First-principles data

According to r2SCAN with HSE06 band edges, ZnO(10-10) covered by ErZn12 (remark: this method failed its lab check; 4f levels left out) has a hole barrier of 2.65 eV.